DFT results

Q: What does r²SCAN give for orthorhombic Sr3AgAu2 (space group Cmmm)?
A: The Sr 4d PDOS at E_F (states/eV/Sr atom) is 0.94, the Ag 4d PDOS at E_F (states/eV/Ag atom) is 0.034 and the Au 5d PDOS at E_F (states/eV/Au atom) is 0.051.

Q: What does r²SCAN give for orthorhombic TiV6W5 (space group Immm)?
A: The Ti 3d PDOS at E_F (states/eV/Ti atom) is 1.33, the V 3d PDOS at E_F (states/eV/V atom) is 0.97 and the W 5d PDOS at E_F (states/eV/W atom) is 0.50.

Task: estimate the r²SCAN+rVV10 result for Ba3AuP (space group P21/m).
Answer: Ba 5d PDOS at E_F (states/eV/Ba atom) 0.62, Au 5d PDOS at E_F (states/eV/Au atom) 0.016 and P 3p PDOS at E_F (states/eV/P atom) 0.20

Q: What does r²SCAN give for rhombohedral SrPd12B6 (space group R-3m)?
A: The Sr 4d PDOS at E_F (states/eV/Sr atom) is 0.16, the Pd 4d PDOS at E_F (states/eV/Pd atom) is 0.25 and the B 2p PDOS at E_F (states/eV/B atom) is 0.37.